Calculated properties

Crystal; Space group; Functional; Bulk resistivity times mean free path along the axis where the product is largest [×10⁻¹⁶ Ω m²]
LaCu9Si4; I4/mcm; r²SCAN; 35.7
TaNiP; Pnma; r²SCAN; 45.9
CaZn4; I4/mmm; r²SCAN; 12.8
Mg2Ni2Al; Immm; r²SCAN; 16.0
Ca6PtAu5; Cmmm; r²SCAN; 10.5
Y2FeSi2; C2/m; r²SCAN; 75.5
Zr4Nb2Al3C3; C2/c; r²SCAN; 29.7
Y3Pt12Sn; P4/mmm; r²SCAN; 23.3